First-principles data

Q: What does r2SCAN give for the neutral calcium vacancy in CaCuSeF [P4/nmm, tetragonal] (at the Ca-rich extreme)?
A: The defect formation energy is 4.91 eV.

Q: What does r²SCAN+U+rVV10 give for CsCu2CoBr8 [P-1]?
A: The on-site magnetic moment m_Cu is -0.54 μ_B and the on-site magnetic moment m_Co is 2.55 μ_B.